First-principles data

PBEsol gives Cr2Pt9Cu in #139 (I4/mmm ordered phase, 56% dissimilar pairs) a net spin moment of 0.4 μB per atom.